DFT results

r2SCAN shifted to the HSE06 gap gives RbRuF6 (space group R-3m) a refractive index at 589 nm (across c) of 1.65 and a refractive index at 589 nm (along c) of 1.66.

r2SCAN+rVV10 shifted to the HSE06 gap predicts that triclinic C₁₂H₁₂HgI₂N₂ (space group P1̄) has a refractive index at 589 nm (at 28° from a) of 1.84, a refractive index at 589 nm (at 11° from c) of 2.03 and a refractive index at 589 nm (at 33° from b) of 2.17.

r2SCAN shifted to the HSE06 gap predicts that monoclinic O6 Pu1 Rb2 Tl3 (space group C2/m) has a refractive index at 589 nm (at 4° from a) of 2.38, a refractive index at 589 nm (along b) of 2.40 and a refractive index at 589 nm (nearly perpendicular to the ab plane) of 2.49.

r2SCAN+rVV10 shifted to the HSE06 gap gives triclinic C₁₂H₈N₆O₂S₂ (space group P1̄) a refractive index at 589 nm (at 20° from a) of 1.43, a refractive index at 589 nm (at 24° from b) of 2.30 and a refractive index at 589 nm (at 33° from c) of 2.56.

r2SCAN+U shifted to the HSE06 gap predicts that orthorhombic Ba2 Co1 O4 (space group Pnma) has a refractive index at 589 nm (along a) of 2.16, a refractive index at 589 nm (along b) of 2.14 and a refractive index at 589 nm (along c) of 2.08.

r2SCAN+rVV10 shifted to the HSE06 gap predicts that orthorhombic Ba3 Bi2 S1 Sr1 (space group Immm) has a refractive index at 589 nm (along a) of 3.72, a refractive index at 589 nm (along b) of 3.58 and a refractive index at 589 nm (along c) of 3.67.

r2SCAN+rVV10 shifted to the HSE06 gap gives orthorhombic Mn1 Sn2 Te3 (space group Pnma) a refractive index at 589 nm (along a) of 5.85, a refractive index at 589 nm (along b) of 4.69 and a refractive index at 589 nm (along c) of 4.60.

r2SCAN+rVV10 shifted to the HSE06 gap predicts that monoclinic Br2 Cu1 Ga1 I2 (space group C2) has a refractive index at 589 nm (at 5° from a) of 2.10, a refractive index at 589 nm (along b) of 2.16 and a refractive index at 589 nm (nearly perpendicular to the ab plane) of 2.18.